Simulation summary

With PBE+D3(BJ), we obtain for an isolated sheet of 2H-CdI2 (4 ML) a cleavage energy of 0.23 J m⁻².

With rev-vdW-DF2, we obtain for an isolated sheet of α-GeSe (4 ML) a cleavage energy of 0.50 J m⁻².

With rVV10, we obtain for an isolated sheet of GeTiO3 (R-3, #148) (2 ML) a cleavage energy of 0.31 J m⁻².

Calculations on an isolated sheet of ordered In0.5Ga0.5Se (P63mc, #186) (4 ML) with PBE+D3(BJ) yield a cleavage energy of 0.30 J m⁻².

Calculations on an isolated sheet of ZrSnS4 (P2/m, #10) (2 ML) with PET-OMat-S+D3(BJ) (machine-learned potential) yield a cleavage energy of 0.38 J m⁻².

Calculations on an isolated sheet of MoSeTe (P63mc, #186) (3 ML) with rev-vdW-DF2 yield a cleavage energy of 0.46 J m⁻².

Calculations on a sheet of Janus PtSSe (P3m1) (4 layers) with optB88-vdW yield a cleavage energy of 0.57 J m⁻².

Calculations on an isolated sheet of ScSbSe2Te (R3m, #160) (1 ML) with LDA yield a cleavage energy of 0.32 J m⁻².

Calculations on an isolated sheet of rhombohedral MoS2 (3 ML) with PET-OMat-S+D3(BJ) (machine-learned potential) yield a cleavage energy of 0.50 J m⁻².

With r²SCAN+D3(BJ), we obtain for an isolated sheet of AgBiPCl (R3m, #160) (3 ML) a cleavage energy of 1.33 J m⁻².

With PBE+D3(BJ), we obtain for an isolated sheet of ordered Hf0.5Zr0.5S2 (P2/m, #10) (1 ML) a cleavage energy of 0.40 J m⁻².

With PBE+D3(BJ), we obtain for an isolated sheet of InSbTe3 (R3m, #160) (2 ML) a cleavage energy of 0.48 J m⁻².

Calculations on a sheet of SnPtS2Se2 (P2/m) (2 layers) with r²SCAN+rVV10 yield a cleavage energy of 0.31 J m⁻².

With PBE+D3(BJ), we obtain for a sheet of Bi2Te2S (R-3m) (2 layers) a cleavage energy of 0.43 J m⁻².

Calculations on an isolated sheet of NbWTe4 (Cm, #8) (2 ML) with PBE+D3(BJ) yield a cleavage energy of 0.67 J m⁻².

With PBE+D3(BJ), we obtain for an isolated sheet of black As (3 ML) a cleavage energy of 0.68 J m⁻².

Calculations on an isolated sheet of Sn2GeSe6 (C2/m, #12) (2 ML) with PBE+D3(BJ) yield a cleavage energy of 0.36 J m⁻².

Calculations on an isolated sheet of Sn3Se2S4 (P-1, #2) (2 ML) with PBE+D3(BJ) yield a cleavage energy of 0.34 J m⁻².

With LDA, we obtain for an isolated sheet of BP (P63/mmc, #194) (2 ML) a cleavage energy of 0.17 J m⁻².

With MACE-MPA-0+D3(BJ) (machine-learned potential), we obtain for an isolated sheet of ordered W0.5Mo0.5Te2 (Cm, #8) (1 ML) a cleavage energy of 0.55 J m⁻².

With LDA, we obtain for an isolated sheet of 1T-SnSSe (1 ML) a cleavage energy of 0.20 J m⁻².

With PET-OMat-S+D3(BJ) (machine-learned potential), we obtain for an isolated sheet of CuCl (P42/ncm, #138) (1 ML) a cleavage energy of 0.33 J m⁻².

Calculations on a sheet of InGa3Se4 (Cm) (2 layers) with PET-OMat-S+D3(BJ) (machine-learned potential) yield a cleavage energy of 0.31 J m⁻².

With PBE+D3(BJ), we obtain for an isolated sheet of CdCl2-type CdBr2 (R-3m, #166) (2 ML) a cleavage energy of 0.21 J m⁻².